Compound & Symmetry & Theory & Result \\
\hline
rhombohedral SnFe$_{8}$Zr$_{3}$ & R3m & DFT (r2SCAN) & magnetic moment per formula unit 16.00 μB \\
hexagonal GaIr$_{3}$Mo$_{3}$ & P6$_{3}$/m & r2SCAN+rVV10 & total spin moment per formula unit 0.00 μB \\
monoclinic Al$_{4}$Ga$_{3}$MgLi$_{7}$O$_{15}$ & C2/m & DFT (r2SCAN) & magnetic moment per formula unit 0.00 μB \\
tetragonal Sn$_{5}$AuIr$_{4}$WSc$_{4}$Li$_{5}$ & I-4 & r2SCANh & total magnetic moment per formula unit 0.00 μB \\
tetragonal MnK$_{2}$Br$_{4}$Cl$_{2}$ & I4/mmm & r2SCAN+U+rVV10 & total magnetic moment 0.00 μB per formula unit \\
orthorhombic Al$_{5}$Au$_{2}$Sr & Immm & DFT (r2SCAN) & total magnetic moment per formula unit 0.00 Bohr magnetons \\
orthorhombic GaCaNaN$_{2}$ & Ima2 & r2SCAN+rVV10 & magnetic moment per formula unit 0.00 μB \\
trigonal LaGeAsO$_{6}$ & P312 & DFT (r2SCAN) & total magnetic moment per formula unit 0.00 Bohr magnetons \\
hexagonal MoWSe$_{2}$S$_{2}$ & P-6m2 & r2SCAN+D4 & total magnetic moment 0.00 μB per formula unit \\
monoclinic MgBCH & P2/m & DFT (r2SCAN) & total spin moment 0.00 μB/formula unit \\
monoclinic strontium sulphate (SrSO$_{4}$) & P2$_{1}$/c & DFT (r2SCAN) & magnetic moment 0.00 μB per formula unit \\
spinel dizinc stannate & Fd-3m & DFT (r2SCAN) & magnetic moment 0.00 μB/formula unit \\